DFT results

PET-MAD-S 1.6 (machine-learned potential) run on Al4GaAs5 (I-4) finished: unit cell volume (20 atoms) = 458.1 Å³